Simulation summary

MnO₄ (#10); DFT (r2SCAN); ΔH_f -0.73 eV/atom
Ca₃Ga₃O₁₄SbSi₂ (#150), hole-type charge carriers; r²SCAN+SOC (remark: The holes are so heavy that they may hop rather than move in bands, which the calculation assumes); thermoelectric power at 300 K and a carrier density of 1e+18 cm⁻³ 802 μV/K; thermoelectric power at 300 K and a carrier density of 1e+19 cm⁻³ 603 μV/K; thermoelectric power at 300 K and a carrier density of 1e+20 cm⁻³ 405 μV/K; thermoelectric power at 300 K and a carrier density of 1e+21 cm⁻³ 206 μV/K
tetragonal RuO₂(101) deposited on rhombohedral Ba₂NF(101̄4); r²SCAN+rVV10; shortest film–substrate distance 1.77 angstrom; interfacial dipole shift 3.45 eV
lanthanum palladium phosphide (La₇Pd₁₇P₁₂) (#12); DFT (r2SCAN); shear modulus G 49.3 GPa; E-modulus 132 GPa; Poisson's ratio (μ) 0.33; mass density 8.15 g/cm³; bulk modulus (K) 133 GPa; universal anisotropic index 0.11
La₃Cu₃Bi₄ intermetallic (#220); r²SCAN+rVV10; zz component of the La electric-field-gradient tensor in its principal axis system 4.32 ×10²¹ V/m²; asymmetry parameter of the electric field gradient at La 0.00; modulus of the lanthanum nuclear quadrupole coupling e²Qq/h 21.5 MHz; highest-frequency La NQR line 4.62 MHz; zz component of the Cu electric-field-gradient tensor in its principal axis system -0.71 ×10²¹ V/m²; asymmetry parameter of the electric field gradient at Cu 0.00
PdZn₂Al₆ intermetallic (#71); DFT (r2SCAN); ħω_p 6.06 eV; √⟨v_F²⟩ 9.80 ×10⁵ m/s; resistivity–mean free path product (ρλ) 14.3 ×10⁻¹⁶ Ω m²; lowest plasma frequency ω_p 5.32 eV; plasma frequency along the direction where it is highest 6.46 eV; resistivity × MFP along the best axis 12.6 ×10⁻¹⁶ Ω m²
copper tin antimonide (CuSnSb) (#156); HSEsol; min. optical phonon freq. at Γ (imag. as negative) 90.97 cm^-1
CCaGeY₂ (#123); DFT (r2SCAN); DOS(E_F) 0.074 per eV per atom
tetragonal MgF₂(110)/tetragonal Bi₂O₂Se(101) junction; r²SCAN+rVV10 with HSE06 band edges; valence band offset of MgF₂ with respect to Bi₂O₂Se -5.77 eV
Ni3In2Te2 (R-3m); DFT (r2SCAN); computed SOC-corrected band gap 0.00 eV
FMn₃O₅ (#12); r²SCAN+U; DOS(E_F) 0.14 per eV per atom
ThTe (Pm-3m); r²SCAN+rVV10; DOS(E_F) 0.42 per eV per atom
Mo3Pt2Cu3 (R32); MS1; electronic density of states near the Fermi level (within about 0.2 eV) 0.516 states/eV per atom
BaPd2GeSe4 (I-42m); r²SCAN+rVV10; distance between the nearest germanium and selenium atoms 2.41 angstrom; distance between the nearest palladium and selenium atoms 2.56 angstrom; distance between the nearest barium and selenium atoms 3.27 angstrom
SrUP2S8 (P42/mbc), at 300 K; r²SCAN+rVV10; a-axis κ_ph within one 100 nm crystallite 0.78 W m-1 K-1; b-axis lattice thermal conductivity of a single 100 nm grain 0.78 W m-1 K-1; lattice contribution to the thermal conductivity along c within one grain of size 100 nm 1.4 W m-1 K-1
rubidium mercury fluoride (Rb₂HgF₄) (#139); DFT (r2SCAN); % change in a per 1% change in cell volume 0.40; % change in c per 1% change in cell volume 0.19
silver iridium sulfide (AgIrS₂) (#11), conduction-band electrons; HSE06+SOC; thermoelectric power at 600 K and a carrier density of 1e+18 cm⁻³ -622 μV/K; thermoelectric power at 600 K and a carrier density of 1e+19 cm⁻³ -424 μV/K; thermoelectric power at 600 K and a carrier density of 1e+20 cm⁻³ -233 μV/K; thermoelectric power at 600 K and a carrier density of 1e+21 cm⁻³ -87 μV/K
BaMg₂Zn₃ intermetallic (#63); DFT (r2SCAN) (remark: elastically unstable); second-order elastic constant C44 21.1 GPa; second-order elastic constant C55 -1.8 GPa; second-order elastic constant C66 31.7 GPa
Ir3Pd3Ge2Si (Amm2); DFT (r2SCAN); mass density 13.41 g/cm³; ⟨d_NN⟩ 2.421 angstrom; a-axis lattice constant 3.698 angstrom; unit-cell edge length b 11.37 angstrom; c 6.295 angstrom; mean distance between the Ir site and its first-shell neighbors 2.735 angstrom
amorphous Sc2O3, interstitial H, mean over sites; hybrid DFT (HSE06) (remark: this method missed its lab check; a learned potential made the glass; only 1 of 6 sites gave a value); unrelaxed charge transition level from E_VBM, 0 → -1 in the 0 geometry 5.42 eV; vertical charge transition level below the CBM, charge 0 to -1 -0.10 eV
MgGe2HgTe4 (P2/m), on the lattice of MgSn2HgTe4; rVV10; electronic density of states near the Fermi level (within about 0.2 eV) 0.277 states/eV per atom
LaCo₂PtAl₂ intermetallic (#66); DFT (r2SCAN); mean atomic volume 16.2 Å3/atom
2H-barium nickel trioxide (#194); DFT (r2SCAN); electron effective mass m* 1.48 m_0
monoclinic zirconium(IV) oxide (#14), Ca_Zr-Y_Zr pair; hybrid DFT (HSE06); binding energy (positive means attraction) for Fermi level in the middle of the gap -0.31 eV; binding energy (positive means attraction) for Fermi level at the conduction band minimum -0.31 eV
rhombohedral Bi (R-3m); r²SCAN+rVV10; average Bi Bader charge 0.00 e
BrGd₃S₈Si₂ (#15); DFT (r2SCAN); distance between the nearest silicon and sulfur atoms 2.11 angstrom; distance between the nearest gadolinium and bromine atoms 2.86 angstrom; distance between the nearest gadolinium and sulfur atoms 2.86 angstrom
AgAsO₃ (#148); r²SCAN+SOC; VB spin splitting 0.00 meV; VB spin-splitting coefficient α 0.00 eV Å; conduction band spin-splitting energy 0.00 meV; coefficient α of the linear-in-k spin splitting in the conduction band 0.00 eV Å
lithium zinc germanide (Li₂ZnGe) (#216), structure relaxed at the r²SCAN level; B3LYP; computed E_gap 0.89 eV
CaRhZn₄ intermetallic (#51); DFT (r2SCAN); unscreened Drude plasma frequency ħω_p 4.12 eV; minimum Drude plasma frequency over polarization directions 3.26 eV; lowest bulk plasmon energy 12.78 eV; plasmonic quality factor −ε_1/ε_2 at 633 nm 0.91; opaque-surface solar absorptance α_sol 32 %; visible light transmittance of a 10 nm film 35 %
calcium actinium platinum oxide (CaAc₂PtO₆) (#14); DFT (r2SCAN); average QTAIM atomic volume of Ca 10.5 Å3; average QTAIM atomic volume of Pt 12.2 Å3; average QTAIM atomic volume of Ac 21.3 Å3; average QTAIM atomic volume of O 13.1 Å3
magnesium iridium germanide (MgIr₂Ge) (#63); DFT (r2SCAN); unscreened Drude plasma frequency ħω_p 5.07 eV; minimum Drude plasma frequency over polarization directions 2.73 eV; lowest bulk plasmon energy 21.79 eV; plasmonic quality factor −ε_1/ε_2 at 633 nm 0.15; opaque-surface solar absorptance α_sol 42 %; visible light transmittance of a 10 nm film 30 %
lanthanum palladium copper germanide (La₂PdCuGe₂) (#187); DFT (LDA); computed E_gap 0.00 eV